Calculated properties

When monolayer BiOCl on Ag(111) is calculated with r2SCAN+rVV10, the work per unit area to rigidly separate the interface is 0.383 J/m2, the vertical distance between the monolayer and the surface is 2.924 Å, the contact work function is 4.617 eV and the shift of the vacuum level caused by the 2D overlayer is -0.239 eV.

We ran r2SCAN+rVV10 on monolayer PdSe2/NiSi2(111) (remark: the sheet didn't stay whole) and found that its work per unit area to rigidly separate the interface is 1.594 J/m2, its vertical distance between the monolayer and the surface is 2.166 Å, its contact work function is 4.666 eV and its shift of the vacuum level caused by the 2D overlayer is 0.453 eV.

We ran r2SCAN+rVV10 on monolayer MoTe2/Ag(110) and found that its work per unit area to rigidly separate the interface is 0.788 J/m2, its vertical distance between the monolayer and the surface is 2.65 Å and its contact work function is 4.13 eV.

We ran r2SCAN+rVV10 on monolayer BiOBr/Cd(0001) and found that its work per unit area to rigidly separate the interface is 0.324 J/m2, its vertical distance between the monolayer and the surface is 3.372 Å, its contact work function is 3.896 eV and its shift of the vacuum level caused by the 2D overlayer is 0.506 eV.

When monolayer MoS2/Cu(110) is calculated with r2SCAN+rVV10, the work per unit area to rigidly separate the interface is 1.11 J/m2, the vertical distance between the monolayer and the surface is 2.15 Å, the contact work function is 4.47 eV and the shift of the vacuum level caused by the 2D overlayer is 0.254 eV.

When monolayer α-In2Se3 (tetrahedral In down)/Pt(111) is calculated with r2SCAN+rVV10, the work per unit area to rigidly separate the interface is 0.943 J/m2, the vertical distance between the monolayer and the surface is 2.396 Å, the contact work function is 5.844 eV and the shift of the vacuum level caused by the 2D overlayer is 0.131 eV.

When monolayer PtSe2/Pd(110) is calculated with r2SCAN+rVV10, the work per unit area to rigidly separate the interface is 1.74 J/m2, the vertical distance between the monolayer and the surface is 2.04 Å and the contact work function is 4.85 eV.

When monolayer PdS2/Ag(100) is calculated with r2SCAN+rVV10, the work per unit area to rigidly separate the interface is 0.810 J/m2, the vertical distance between the monolayer and the surface is 2.39 Å, the contact work function is 4.318 eV and the shift of the vacuum level caused by the 2D overlayer is 0.150 eV.